Simulation summary

| crystal | symmetry | theory | result |
|---|---|---|---|
| Ta5V | P4/mmm | HSEsol | cell volume V 101.8 Å³; number of atoms in the cell 6; volume per atom 16.96 Å³ |
| TaMoSe4 | Cm, no. 8 | rev-vdW-DF2 | cell volume V (12 atoms) 252.3 Å³ |
| eta-AuSn4 | Ccce | PET-MAD-S 1.6 (machine-learned potential) | cell volume V (Z = 4) 511.7 Å³; volume per atom 25.58 Å³ |
| RuZn3 | Pmmm | r2SCAN | cell volume V 54.82 Å³; number of atoms in the cell 4 |